Task: estimate the DFT (PBE) result for LiMg2Ga (Fm-3m).
Answer: unit cell volume 296.1 Å³ and number of formula units Z 4

Task: estimate the DFT (PBE) result for Si2GeP4 (P21/m).
Answer: unit cell volume 315.4 Å³ and number of formula units Z 2